DFT results

When Sc3GaO (space group C2/m) is calculated with r²SCAN, the n(O 2p) per atom summed over filled states is 4.9 and the occupied O 2p band center relative to the Fermi level is -6.47 eV.
We ran HSE on CuGeSbTe (space group R3m) (on the lattice of CuGeAsTe) and found that its average DOS within approximately ±0.2 eV of the Fermi level is 0.085 states/eV per atom.
When Zn2AuHf (space group Cmcm) is calculated with r²SCAN, the unscreened intraband plasma energy is 4.83 eV, the lowest of the three principal unscreened plasma energies is 3.05 eV, the lowest plasmon energy is 13.79 eV, the quasi-static Q_LSPR (−ε1/ε2) at 633 nm is 0.11, the total solar absorptance of an opaque surface is 40 % and the daylight transmittance of a 10 nm film is 28 %.
When potassium plumbite (K2PbO2) (space group P-1) is calculated with r²SCAN, the ε_inf is 3.53, the ionic part of the relative permittivity is 4.10, the refr. index is 1.88, the linear birefringence is 0.113, the sub-bandgap reflectance is 0.093 and the electronic polarizability is 12.3 Å³ per formula unit.
When P63mc ZnS(0001)A [4H polytype] on Pnma ThSe2(001) is calculated with r2SCAN+rVV10 with HSE06 band edges, the valence band offset ΔEv (positive if lower in the substrate) is -1.76 eV and the conduction band offset ΔEc (positive if lower in the substrate) is 0.63 eV.
We ran r²SCAN on ZrCu2GeO6 (space group P-1) and found that its ρ_calc is 6.11 g cm⁻³, its formation energy ΔEcp relative to the most competing phases is 86 meV per atom and its atomisation energy per atom is 5.34 eV/atom.
When Ni9Mg2P3 (space group C2/c) is calculated with r²SCAN, the Ni–P nearest-neighbor distance is 2.17 Å and the Mg–Ni nearest-neighbor distance is 2.61 Å.
We ran r²SCAN on InAgZr (space group P-6m2) and found that its Ag–In nearest-neighbor distance is 2.73 Å, its Zr–Ag nearest-neighbor distance is 3.04 Å and its Zr–In nearest-neighbor distance is 3.13 Å.
We ran r2SCAN with hybrid band edges on the a-Zr0.9Ba0.1O1.9/4H-SiC interface (remark: a learned potential made the glass) and found that its valence band offset ΔEv (positive if lower in the insulator) is 1.984 eV.
We ran SG4 on selenium on the phosphorus site (SeP) (site 1 of 3) in In6N2P3As (space group P3m1) (1 in 9) and found that its substitution energy is -0.61 eV.
We ran r2SCAN+U on Ti3Mn5Ca7SrO23 (space group P1) and found that its magnetisation μ0M is 0.45 T and its spin polarization at the Fermi level is 100 %.
When USc2Ag2S6 (space group C2/m) is calculated with r²SCAN, the net spin moment is 0.00 μB/atom.
When Al9Hf2Sc (space group P4/mmm) is calculated with r²SCAN, the L* value is 76, the colour parameter a* is -4, the CIELAB yellow-blue coordinate b* is -3 and the chroma C* is 5.
When In2ScLa2 (space group C2/m) is calculated with r²SCAN, the C44 is 36.5 GPa, the C55 is 22.7 GPa, the C66 is 35.6 GPa, the C15 is -4.1 GPa, the C25 is 2.1 GPa and the C35 is 0.3 GPa.
We ran r²SCAN on Ga4MgY5 (space group P4/mmm) and found that its L* value is 83, its colour parameter a* is 0.00, its CIELAB yellow-blue coordinate b* is -1 and its chroma C* is 1.
We ran GGA-PBEsol on MgCaK2As2 (space group P-4m2) (remark: doubtful) and found that its total (electronic + ionic) dielectric constant is 12.8.
When HgTl2F8 (space group C2/m) is calculated with r²SCAN, the E_above_hull is 35 meV per atom, the atomisation energy per atom is 2.92 eV/atom, the ρ_calc is 7.38 g cm⁻³ and the E_form (SOC) is -1.833 eV/atom.
We ran r²SCAN on V10Ge6C (space group P-31m) and found that its bulk modulus K is 171 GPa.
When ULi2At6 (space group P-31m) is calculated with r2SCAN+rVV10, the EFG tensor eigenvalue Vzz for Li is 0.00 ×10²¹ V/m², the EFG tensor eigenvalue Vzz for At is 18.8 ×10²¹ V/m² and the EFG asymmetry (At) is 0.13.
We ran r2SCAN+rVV10 on GaP3N6 (space group P-1) and found that its average volume per atom is 10.7 Å³/atom.
We ran r²SCAN on ZrNa2SeS2 (space group C2/m) and found that its Zr–S nearest-neighbor distance is 2.55 Å, its Zr–Se nearest-neighbor distance is 2.74 Å, its Na–Se nearest-neighbor distance is 2.78 Å and its Na–S nearest-neighbor distance is 2.80 Å.
When the indium–silicon complex (In_{Si}–Si_{i}) in silicon-I is calculated with HSE (remark: at or just beyond a band edge in HSE06), the charge-state transition level (0/-1) referenced to the VBM is 1.20 eV and the charge-state transition level (0/-1) under the CBM is -0.06 eV.
We ran r2SCAN+rVV10 on AuPtTe4 (space group C2/m) and found that its Re(ε) at 633 nm is -22 and its ε2 at 633 nm is 24.
We ran r²SCAN on SnZn2Ba2 (space group Cmmm) and found that its E_f is -0.39 eV/atom.
When Li2Cu2TiS4 (space group I-42m) is calculated with GGA-PBEsol, the Debye temperature from elastic constants is 306.2 K.
We ran r²SCAN on VMg2Ac3O9 (space group P-3m1) and found that its V–O nearest-neighbor distance is 1.87 Å, its Mg–O nearest-neighbor distance is 1.99 Å and its Ac–O nearest-neighbor distance is 2.65 Å.
When Al2Zn3SeS5 (space group R3) is calculated with r²SCAN, the max. EO coefficient rij is 1.33 pm/V, the maximum n³r is 15.2 pm/V and the largest n³r divided by the dielectric constant along the field is 1.88 pm/V.
We ran r2SCAN+rVV10 on Ga2Te5 in bilayer form (remark: this method failed a lab check: work of separation) and found that its work of separation W_sep is 0.282 J/m².
We ran r²SCAN on CuNa2KO2 (space group I4mm) and found that its n(K 3p) per atom summed over filled states is 6.0, its barycentre of the filled part of the K 3p band referenced to the valence band edge Ev is -14.55 eV, its n(Cu 3d) per atom summed over filled states is 9.5, its barycentre of the filled part of the Cu 3d band referenced to the valence band edge Ev is -1.77 eV, its n(O 2p) per atom summed over filled states is 5.3 and its barycentre of the filled part of the O 2p band referenced to the valence band edge Ev is -2.46 eV.
When a self-trapped hole (STH) in HfMg2O4 (space group C2/m) is calculated with r²SCAN, the self-trapping energy is 0.77 eV, the energy level above the valence band maximum is 2.25 eV, the lattice deformation energy is 1.48 eV and the hopping activation energy Ea is 0.24 eV.
We ran r²SCAN on InIrRhTi (space group I-4m2) (remark: metallic, and in good metals electrons carry most of the heat) and found that its electronic contribution to the thermal conductivity at 300 K (Wiedemann–Franz law) is 51 W/(m·K), its bulk modulus divided by modulus of rigidity is 2.30, its P-wave velocity VP is 5.25 km/s, its transverse elastic wave velocity vt is 2.75 km/s, its mean sound speed is 3.08 km/s, its Debye temperature θD is 367 K and its glass limit of κ_lat is 0.96 W/(m·K).
We ran r2SCAN+rVV10 on La3MnBi5 (space group P63/mcm) and found that its d(log moment)/d(log volume) is 0.42 and its hydrostatic bulk modulus is 55.9 GPa.